First-principles data

Ni2InSnO6 (space group R3) by r²SCAN+U => ⟨V_Bader⟩(Ni) 8.3 Å3, ⟨V_Bader⟩(In) 11.7 Å3, ⟨V_Bader⟩(Sn) 10.3 Å3, ⟨V_Bader⟩(O) 11.8 Å3